| compound | functional | remark | low-frequency dielectric constant |
|---|---|---|---|
| a-Ti–Ta–O (18.4 at.% Ti, 12.8 at.% Ta and 68.8 at.% O) | DFT (r2SCAN) | a learned potential made the glass | 24.038 |
| a-Ge2TeSe2 | DFT (r2SCAN) | a learned potential made the glass | 17.128 |
| a-Si–Al–B–Ba–O (19.1 at.% Si, 11 at.% Al, 3.7 at.% B, 2.9 at.% Ba and 63.2 at.% O) | DFT (r2SCAN) | a learned potential made the glass | 5.769 |
| amorphous Si56Al24B20 oxynitride with 49% N | DFT (r2SCAN) | a learned potential made the glass | 6.382 |
| a-Zr–Y–O (22.7 at.% Zr, 12.8 at.% Y and 64.5 at.% O) | DFT (r2SCAN) | a learned potential made the glass | 24.4 |
| a-Si–Ca–O–N (24 at.% Si, 18.1 at.% Ca, 41.7 at.% O and 16.2 at.% N) | DFT (r2SCAN) | a learned potential made the glass | 10.623 |
| a-Si–Al–Y–O–N (19.7 at.% Si, 13.3 at.% Al, 4.9 at.% Y, 52.8 at.% O and 9.3 at.% N) | DFT (r2SCAN) | a learned potential made the glass | 8.000 |
| amorphous La90Ba5Hf5 oxide | DFT (r2SCAN) | a learned potential made the glass | 22.914 |